{"compound": "CsSrMn2Br8", "space_group": "P-3", "method": "r2SCAN+U+rVV10", "electric field gradient V_zz at Cs [×10²¹ V/m²]": 0.77, "(V_xx − V_yy)/V_zz at the Cs site": 0.00, "Cs quadrupolar coupling magnitude [MHz]": 0.064, "highest pure quadrupole resonance frequency of cesium [MHz]": 0.014, "electric field gradient V_zz at Sr [×10²¹ V/m²]": -2.32, "(V_xx − V_yy)/V_zz at the Sr site": 0.00}
{"compound": "Ca2Pd2Bi", "space_group": "Immm", "method": "r2SCAN", "imaginary part of the interband dielectric function averaged over 800–2500 nm": 12.9, "spectrally averaged (700–1350 nm) volume-normalised absorption of a small nanosphere in water [μm² per μm³]": 6.5, "spectrally averaged (400–700 nm) volume-normalised absorption of a small nanosphere in water [μm² per μm³]": 19.7}
{"compound": "YIr3Si2", "space_group": "Imma", "method": "r2SCAN", "DOS(E_F) [per eV per atom]": 0.23}
{"compound": "(0001)-oriented Sc2Fe3Si surface", "space_group": "P6_3/mmc", "system": "top layer a half-occupied layer of Si, then Sc", "method": "r2SCAN", "on-site magnetic moment μ of the outermost Fe atoms [Bohr magnetons]": 2.44}